Simulation summary

Formula  Symmetry  Case  Theory  Remark  Result
tetragonal Ag₃BaSn(1 0 0) slab  I4mm, tetragonal  thickness t = 7.4 Å  r2SCAN+rVV10+SOC  -  E_vac − EF 3.65 eV
CeGdAl2O6  Imm2  -  HSE  -  maximum magnitude of the atomic-sphere moment μ(Gd) 6.89 Bohr magnetons; maximum magnitude of the atomic-sphere moment μ(Ce) 0.94 Bohr magnetons
C10H14O3  P21  -  r2SCAN+rVV10  -  me* 12.00 m_e
orthorhombic AgBaNaSe₂  Cmme, orthorhombic  -  HSE  -  incompressibility 34 GPa
tetragonal HfSi₄TiZr₄  P4/m, tetragonal  +2% biaxial strain parallel to (001), zero out-of-plane strain  r2SCAN+SOC  -  calculated band gap 0.00 eV
orthorhombic Co₆Ga₆La  Immm, orthorhombic  -  r²SCAN  -  Vzz at the La nucleus -6.83 ×10²¹ V/m²; EFG asymmetry (La) 0.75; abs(CQ) for La 34.0 MHz; maximum lanthanum nuclear quadrupole resonance (NQR) frequency 6.85 MHz
fcc Pt (111)/rhombohedral RbYS₂ (0001) interface, coincidence cell 2  -  -  r2SCAN+rVV10  -  shortest film–substrate distance 3.40 angstrom; interface dipole (ID) 3.85 eV
rhombohedral C₅Ta₃TiV  R3m, rhombohedral  Ta-site Hf (Hf_Ta) (site 3 of 3), 1 out of 12  GGA-PBEsol  doubtful: the cell's symmetry or starting geometry may have kept it from a lower structure  substitution energy -0.56 eV